First-principles data

| Formula | Symmetry | System | Theory | Remark | Result |
|---|---|---|---|---|---|
| Ag3 Mg1 Sc4 | Pmmm | - | r²SCAN | - | calculated energy band gap 0.00 eV |
| Ba1 Ga1 | Pnma | - | r²SCAN | - | ρλ along the worst axis 84.0 ×10⁻¹⁶ Ω m² |
| Fe3 Li5 Mn2 O10 | P-1 | - | HSE | - | calculated energy band gap 2.64 eV |
| F1 O3 Tb1 Ti1 | C2/m | - | r²SCAN | - | density 5.55 g/cm3; decomposition energy ΔEd (compound minus competing phases) 48 meV/atom |
| Hf2TaNbS4Se4 | C2/m | - | rVV10 | without LO-TO splitting | highest optical phonon frequency at Γ 316 cm⁻¹ |
| Al1 N1 Ti2 | P63/mmc | biaxial ε∥ = +1.5%, (11-20) plane | r²SCAN | - | εzz (z normal to the (11-20) plane) -0.685 % |
| Nb1 Ni5 Sn5 Zr4 | R3m | - | r²SCAN | - | ε′(633 nm) 21; absorptive part ε2 of the complex permittivity for 633 nm light 23 |
| film of TaIr on diamond(001) | - | - | r²SCAN | - | interface energy per unit area 4.07 J/m² |